Computed values

[DFT-r2SCAN] RhIn3 in Pnma: mean Bader basin volume (Rh) = 20.5 Å³, mean Bader basin volume (In) = 20.8 Å³
[DFT-r2SCAN] La2MoTe3O12 in Pnma: mean Bader basin volume (La) = 17.8 Å³, mean Bader basin volume (Mo) = 11.2 Å³, mean Bader basin volume (Te) = 20.1 Å³, mean Bader basin volume (O) = 15.5 Å³
[DFT-r2SCAN] InSnF5 in Immm: mean Bader basin volume (In) = 11.2 Å³, mean Bader basin volume (Sn) = 21.2 Å³, mean Bader basin volume (F) = 17.4 Å³
[DFT-r2SCAN] SrAgSi3 in I4mm: mean Bader basin volume (Sr) = 18.2 Å³, mean Bader basin volume (Ag) = 21.8 Å³, mean Bader basin volume (Si) = 19.6 Å³
[r2SCAN+rVV10] Yb2SI2 in R-3m: mean Bader basin volume (Yb) = 16.6 Å³, mean Bader basin volume (S) = 29.6 Å³, mean Bader basin volume (I) = 45.1 Å³
[DFT-r2SCAN] RaU2O7 in I4_1/amd: mean Bader basin volume (Ra) = 27.7 Å³, mean Bader basin volume (U) = 14.7 Å³, mean Bader basin volume (O) = 14.3 Å³
[DFT-r2SCAN] Ca2ScSbO6 in P21/c: mean Bader basin volume (Ca) = 11.6 Å³, mean Bader basin volume (Sc) = 8.2 Å³, mean Bader basin volume (Sb) = 8.7 Å³, mean Bader basin volume (O) = 13.6 Å³
[DFT-r2SCAN] GdGa6 in P4/nbm: mean Bader basin volume (Gd) = 18.9 Å³, mean Bader basin volume (Ga) = 19.1 Å³
[r2SCAN+rVV10] KTcH2Br8 in P-1: mean Bader basin volume (K) = 22.0 Å³, mean Bader basin volume (Tc) = 13.7 Å³, mean Bader basin volume (H) = 4.9 Å³, mean Bader basin volume (Br) = 37.8 Å³
[r2SCAN+rVV10] La5Sb4Te in Immm: mean Bader basin volume (La) = 24.5 Å³, mean Bader basin volume (Sb) = 44.9 Å³, mean Bader basin volume (Te) = 43.8 Å³
[DFT-r2SCAN] CaAgAu2 in Cmcm: mean Bader basin volume (Ca) = 12.3 Å³, mean Bader basin volume (Ag) = 19.4 Å³, mean Bader basin volume (Au) = 24.6 Å³
[DFT-r2SCAN] RbYO2 in R-3m: mean Bader basin volume (Rb) = 22.9 Å³, mean Bader basin volume (Y) = 12.9 Å³, mean Bader basin volume (O) = 16.3 Å³
[DFT-r2SCAN] PbSO3 in Pnma: mean Bader basin volume (Pb) = 21.0 Å³, mean Bader basin volume (S) = 10.8 Å³, mean Bader basin volume (O) = 14.1 Å³
[DFT-r2SCAN] Ni2RhB in Cmcm: mean Bader basin volume (Ni) = 9.8 Å³, mean Bader basin volume (Rh) = 14.0 Å³, mean Bader basin volume (B) = 6.7 Å³
[DFT-r2SCAN] SrMg2AuGe in I4mm: mean Bader basin volume (Sr) = 20.2 Å³, mean Bader basin volume (Mg) = 7.5 Å³, mean Bader basin volume (Au) = 41.9 Å³, mean Bader basin volume (Ge) = 39.4 Å³
[DFT-r2SCAN] YTi2Ga4 in I4/mmm: mean Bader basin volume (Y) = 15.8 Å³, mean Bader basin volume (Ti) = 12.5 Å³, mean Bader basin volume (Ga) = 20.8 Å³